With r2SCAN+SOC, we obtain for YScAlN3 (space group C2/m, monoclinic) a cell volume of 276.0 Å³ and a number of atoms in the cell of 24.

With DFT-r2SCAN, we obtain for CsTi12Mo3C12O6 (space group P-62m, hexagonal) a cell volume (34 atoms) of 409.7 Å³ and a volume per atom of 12.05 Å³.

With HSEsol, we obtain for Na2Be2AsP (space group P4mm) a cell volume of 97.02 Å³ and a number of formula units Z of 1.

With DFT (LDA), we obtain for Ga3BNSb3 (space group Cm, monoclinic) a cell volume of 336.4 Å³ and a number of atoms in the cell of 16.

With DFT-HSE06, we obtain for Zr2Ti4TaMoGe4 (space group I4mm, tetragonal) a cell volume (Z = 2) of 401.4 Å³.

With DFT-PBEsol, we obtain for HgCd2SnS4 (space group Cmmm, orthorhombic) a cell volume (16 atoms) of 330.7 Å³.

With PET-OMat-S (machine-learned potential), we obtain for Sc3CoGaAl2SnGe (space group Ima2, orthorhombic) a cell volume (36 atoms) of 654.7 Å³.

Calculations on Ag3NbO4 (space group I-42m, tetragonal) with MACE-MPA-0+D3(BJ) (machine-learned potential) yield a cell volume of 269.0 Å³ and a number of formula units Z of 2.

With rev-vdW-DF2, we obtain for iridium(IV) selenide (space group P42/mnm, tetragonal) a cell volume (6 atoms) of 126.7 Å³.

With PET-OMAD-S (machine-learned potential), we obtain for Ag2Al (space group C2/c, monoclinic) a cell volume of 192.6 Å³ and a number of atoms in the cell of 12.

With r2SCAN+D4, we obtain for hcp yttrium (space group P63/mmc, hexagonal) a cell volume (2 atoms) of 66.94 Å³ and a volume per atom of 33.47 Å³.

With MACE-MPA-0 (machine-learned potential), we obtain for InSbS3 (space group Pnma, orthorhombic) a cell volume of 518.4 Å³ and a number of atoms in the cell of 20.

With HSE06+D3, we obtain for zinc tantalate (space group P42/mnm, tetragonal) a cell volume (Z = 2) of 203.0 Å³ and a volume per atom of 11.28 Å³.

Calculations on Sn4As3 (space group R-3m, rhombohedral) with r2SCAN+rVV10 yield a cell volume (hexagonal axes) of 523.5 Å³ and a number of atoms in the cell of 21.

Calculations on Mg3ZnS3Te (space group Pmm2, orthorhombic) with SevenNet-0 (machine-learned potential) yield a cell volume of 197.2 Å³, a number of formula units Z of 1 and a volume per atom of 24.65 Å³.

Calculations on Ni2Cu7 (space group P-31m, trigonal) with DFT-PBEsol yield a cell volume (9 atoms) of 99.41 Å³.

With DFT-r2SCAN, we obtain for AgRhF4 (space group C2/c) a cell volume of 344.6 Å³ and a number of formula units Z of 4.

With DFT-PBE, we obtain for Zr3TiO8 (space group I-42m) a cell volume (24 atoms) of 271.8 Å³.

With r2SCAN+U, we obtain for NiCr3O6 (space group R3, rhombohedral) a cell volume (hexagonal axes) of 288.6 Å³, a number of atoms in the cell of 30 and a volume per atom of 9.620 Å³.

Calculations on Hg4Ti6Ta4O25 (space group P-1) with r2SCAN+U yield a cell volume (Z = 2) of 987.5 Å³.

Calculations on CdHg2Te3 (space group Cmc21, orthorhombic) with DFT-HSE06 yield a cell volume (Z = 4) of 849.7 Å³ and a volume per atom of 35.40 Å³.

Calculations on HfZrNbN3 (space group P21/m) with DFT-PBE yield a cell volume (12 atoms) of 138.7 Å³ and a volume per atom of 11.56 Å³.

With DFT-r2SCAN, we obtain for In2SbTe (space group P4/mmm, tetragonal) a cell volume (4 atoms) of 116.3 Å³.

Calculations on Ca2MgRh2 (space group Immm, orthorhombic) with DFT-HSE06 yield a cell volume (10 atoms) of 213.2 Å³.

Calculations on PtCdAl2 (space group P-3m1, trigonal) with PET-OMAD-S (machine-learned potential) yield a cell volume of 82.18 Å³ and a number of formula units Z of 1.

Calculations on ReGa (space group P213) with DFT-PBEsol yield a cell volume of 115.5 Å³ and a number of atoms in the cell of 8.

Calculations on VCrP8 (space group C2, monoclinic) with DFT-r2SCAN (remark: doubtful: a missing or small moment may come from starting with too little spin, or none) yield a cell volume of 306.2 Å³ and a number of formula units Z of 2.

With DFT-HSE06, we obtain for ilmenite-type cadmium metagermanate a cell volume (hexagonal axes) of 339.3 Å³ and a number of atoms in the cell of 30.

With DFT-r2SCAN, we obtain for HfTaIr6 (space group Fm-3m, cubic) a cell volume of 482.6 Å³ and a number of atoms in the cell of 32.

With DFT-PBE, we obtain for dithallium tritelluride (space group Cc, monoclinic) a cell volume of 745.8 Å³ and a number of formula units Z of 4.

Calculations on BeSn2HgSe4 (space group P2/m, monoclinic) with PET-OMat-S (machine-learned potential) yield a cell volume (8 atoms) of 193.3 Å³.

With r2SCAN+rVV10, we obtain for K2SrThS4 (space group P2/m, monoclinic) a cell volume (8 atoms) of 227.2 Å³ and a volume per atom of 28.40 Å³.